DFT results

[r²SCAN] (0001)-oriented trigonal Ba1 Mg1 O8 Si2 Sr2 surface (P-3m1, #164), half a plane of BaO2 termination above Si, from the bulk band edges: surface ionization potential = 5.9 eV